[r²SCAN] BaNi3 (R-3m): shear modulus = 32.3 GPa, Young's modulus = 85.2 GPa, Poisson ratio = 0.32, density = 6.77 g/cm³, hydrostatic bulk modulus = 76.0 GPa, universal anisotropy index = 6.6
[r²SCAN] TiRh4Al5 (P4/mmm): shear modulus = 103 GPa, Young's modulus = 259 GPa, Poisson ratio = 0.26, density = 7.15 g/cm³, hydrostatic bulk modulus = 178 GPa, universal anisotropy index = 0.38
[r²SCAN] Y2Ga2Al (P4/mbm): shear modulus = 53.8 GPa, Young's modulus = 131 GPa, Poisson ratio = 0.22, density = 5.26 g/cm³, hydrostatic bulk modulus = 78.3 GPa, universal anisotropy index = 0.43
[r²SCAN] Si-III: shear modulus = 74.1 GPa, Young's modulus = 175 GPa, Poisson ratio = 0.18, density = 2.54 g/cm³, hydrostatic bulk modulus = 91.8 GPa, universal anisotropy index = 0.00 [experimental value: density 2.559 g/cm³ (Si-III (gamma), cubic, metastable, after pressure release), bulk modulus 117 GPa (Si-III (bc8), pressure derivative fixed at 5, compression); Si (Fd-3m): shear modulus 65.97 GPa (298 K), Poisson's ratio 0.23 (substrate, approximate); Si (phase not stated): Young's modulus 164 GPa (polycrystal, indentation modulus, as-grown fluidized-bed granules, nanoindentation)]